Simulation summary

Crystal & Space group & Functional & Result \\
\hline
half-Heusler NiZnSb & - & PBEsol & conventional cell volume (Z = 4) 199.9 Å³; volume per atom 16.66 Å³ \\
Y₃Co₄B₄N₃ & No. 139 & r2SCAN & conventional cell volume (28 atoms) 301.8 Å³; volume per atom 10.78 Å³ \\
Li₃BAs₂Se₈ & No. 81 & r2SCAN & conventional cell volume 326.9 Å³; number of atoms in the cell 14 \\
KCoO₂ & No. 123 & r²SCAN+U & conventional cell volume (8 atoms) 114.8 Å³ \\